First-principles data

Calculations on hcp Ni (P63/mmc) with MEAM (force field) yield a cell volume (2 atoms) of 21.86 Å³ and a volume per atom of 10.93 Å³.
With PET-OMat-S (machine-learned potential), we obtain for Ga5P2AsBi2 (C2) a volume of the conventional unit cell (20 atoms) of 518.4 Å³.
Calculations on beryllium cadmium zinc sulfide (Be3CdZn3S7) (R3m) with PET-OMAD-S (machine-learned potential) yield a cell volume (hexagonal axes, 42 atoms) of 744.3 Å³.
Calculations on ordered TaNbGe0.5Si0.5 (P4mm) with AM05 yield a unit cell volume (6 atoms) of 98.04 Å³ and a volume per atom of 16.34 Å³.
With SevenNet-l3i5 (machine-learned potential), we obtain for Ge3C (P2/m) a unit cell volume (8 atoms) of 147.3 Å³.
With PBE, we obtain for scandium barium copper oxide (ScBa2Cu3O7) (Pmmm) a cell volume V of 173.1 Å³ and a number of atoms in the cell of 13.
With r2SCAN, we obtain for intermetallic In7Sn3Bi2 (P2/m) a cell volume of 338.6 Å³ and a number of atoms in the cell of 12.
Calculations on lithium lead antimonide (LiPbSb) (F-43m) with r2SCAN+D3(BJ) yield a unit-cell volume (12 atoms) of 373.1 Å³ and a volume per atom of 31.09 Å³.